{"compound": "ZnTlAsSe", "space_group": "R3m", "method": "PBEsol", "lowest q = 0 optical phonon frequency ν_opt (minus sign if imaginary) [cm-1]": 36.36}
{"compound": "FeIr3", "space_group": "I4/mmm", "method": "r2SCAN", "imaginary part of the interband dielectric function at 3 eV": 23, "imaginary part of the interband dielectric function at 5 eV": 8.5}
{"compound": "monoclinic ZrO2", "system": "substitutional Ta impurity at the Zr site neighboring an O interstitial (Ta_Zr–O_i)", "method": "r2SCAN", "remark": "Ta_Zr–O_i(+1) is lower with its parts further apart", "metastable (1+/0) thermodynamic transition level above the valence band edge [eV]": 1.56}
{"compound": "L12 Pd3Ag", "system": "-1.5% biaxial strain in the (001) plane", "method": "MACE-MPA-0 (machine-learned potential)", "lowest q = 0 optical phonon frequency ν_opt (minus sign if imaginary) [cm-1]": 119.6}
{"compound": "CaAl2Se4", "space_group": "#125", "method": "r2SCAN+rVV10", "energy above the convex hull [meV/atom]": 8, "cohesive energy [eV per atom]": 4.32, "density [g/cm3]": 3.92}
{"compound": "CoTi3V2(PO4)6", "space_group": "P1", "method": "r2SCAN+U", "opposite-spin valence band edge below the VBM [eV]": 0.83, "energy of the other spin channel's band edge above the conduction band minimum [eV]": 0.14}
{"compound": "Tb2Mg", "space_group": "#139", "method": "r2SCAN", "Tb 5d PDOS at EF (states/eV/Tb atom)": 1.08}
{"compound": "La6Au2ON", "space_group": "#14", "method": "r2SCAN+rVV10", "mean Bader effective charge QB of La [e]": 1.29, "mean Bader effective charge QB of Au [e]": -2.22, "mean Bader effective charge QB of O [e]": -1.46, "mean Bader effective charge QB of N [e]": -1.83}
{"compound": "C14H12BrNO2", "space_group": "Pc", "method": "r2SCAN+rVV10", "energy spacing of the two uppermost valence bands [eV]": 0.00}
{"compound": "Co2FeNb3Te6", "space_group": "#157", "method": "r2SCAN+rVV10", "maximum on-site magnetic moment [μ_B]": 1.65, "volume magnetization μ0M [T]": 0.00, "energetic preference for ferromagnetism over the lowest-lying alternative ordering [meV per magnetic atom]": -14}
{"compound": "Nb2W5", "space_group": "R-3m", "system": "-1% biaxial strain in the (11-20) plane", "method": "r2SCAN", "unit cell dimension c [Å]": 19.28, "density [g/cm3]": 16.11, "mean NN distance [Å]": 2.718, "shortest Nb–neighbor distance in the first coordination shell [Å]": 2.746, "d_max from Nb to its first coordination shell [Å]": 2.797, "relative change in the (11-20) interplanar spacing [%]": 0.936}
{"compound": "RhPt3Sb4", "space_group": "#10", "method": "r2SCAN", "ηQ(Rh)": 0.18}
{"compound": "RbPuGe2Cl8", "space_group": "#2", "method": "r2SCAN+rVV10", "m*_DOS (electrons) [m_0]": 12, "conduction band effective density of states Nc at 300 K [cm⁻³]": 1e+21, "energy difference from the first conduction band to the next with the same spin [eV]": 0.02, "energy offset to the CBM of the other spin channel [eV]": 1.46, "hole DOS effective mass [m_0]": 19, "effective DOS Nv (T = 300 K) [cm⁻³]": 2.1e+21}
{"compound": "wurtzite BeS", "system": "-0.75% biaxial strain in the (11-20) plane", "method": "HSE06+BSE", "Eb^exc of the direct-exciton ground state [eV]": 0.371, "n(589 nm) with excitonic effects": 2.492}
{"compound": "ordered Ge0.5Si0.5S2", "space_group": "#82", "system": "hole carriers", "method": "HSE06 + SOC", "S (900 K, doping 1e+18 cm⁻³) [uV/K]": 832, "S (900 K, doping 1e+19 cm⁻³) [uV/K]": 633, "S (900 K, doping 1e+20 cm⁻³) [uV/K]": 435, "S (900 K, doping 1e+21 cm⁻³) [uV/K]": 240}
{"compound": "KSr3Cu4Cl12", "space_group": "#155", "method": "r2SCAN+U+rVV10", "Sr 4d PDOS at EF (states/eV/Sr atom)": 0.052, "Cu 3d PDOS at EF (states/eV/Cu atom)": 2.06, "Cl 3p PDOS at EF (states/eV/Cl atom)": 0.34}
{"compound": "YNiAl4Sn2", "space_group": "#166", "method": "PET-OMat-S (machine-learned potential)", "elastic stiffness c44 [GPa]": 39.79, "νH": 0.277, "polycrystalline longitudinal sound velocity [km/s]": 5.045, "aggregate shear-wave velocity VS [km/s]": 2.800, "ΘD (elastic) [K]": 334.9}
{"compound": "PbAcO2Br", "space_group": "#107", "method": "r2SCAN+rVV10", "magnitude of the O quadrupole coupling constant [MHz]": 2.68, "position of the highest-frequency peak in the oxygen NQR spectrum [MHz]": 0.730, "electric field gradient (EFG) Vzz at bromine nuclei [×10²¹ V/m²]": -3.93, "ηQ(Br)": 0.00, "magnitude of the Br quadrupole coupling constant [MHz]": 29.4, "position of the highest-frequency peak in the bromine NQR spectrum [MHz]": 14.7}
{"compound": "alpha-Al2O3", "system": "substitutional Ge impurity at the Al site neighboring a substitutional Ti impurity at the Al site (Ge_Al–Ti_Al)", "method": "r2SCAN", "metastable (1+/0) thermodynamic transition level above the valence band edge [eV]": 5.05, "metastable (0/1-) thermodynamic transition level above the valence band edge [eV]": 4.41}
{"compound": "Si0.74Ba0.15B0.11Ox glass", "method": "r2SCAN+rVV10", "remark": "a learned potential made the glass", "ion-clamped dielectric constant": 2.36, "static dielectric constant": 5.69}
{"compound": "CaNi2O3(O2)", "space_group": "#59", "method": "r2SCAN+U", "root mean square displacement (RMSD) of O along the crystallographic a axis at 298 K [Å]": 0.090, "√⟨u_b²⟩ of O at 298 K [Å]": 0.084, "√⟨u_c²⟩ of O at 298 K [Å]": 0.093}
{"compound": "CuAuGa", "space_group": "Ama2", "method": "r2SCAN", "elastic stiffness C11 [GPa]": 131, "elastic stiffness C12 [GPa]": 105, "elastic stiffness C13 [GPa]": 133, "elastic stiffness C22 [GPa]": 151, "elastic stiffness C23 [GPa]": 121, "elastic stiffness C33 [GPa]": 184}
{"compound": "Cu3In2Cr4Se12", "space_group": "#12", "method": "r2SCAN", "mean Bader effective charge QB of Cu [e]": 0.52, "mean Bader effective charge QB of In [e]": 1.21, "mean Bader effective charge QB of Cr [e]": 1.26, "mean Bader effective charge QB of Se [e]": -0.75}
{"compound": "LaZrRh", "space_group": "P4/nmm", "method": "r2SCAN", "bulk elastic modulus [GPa]": 87}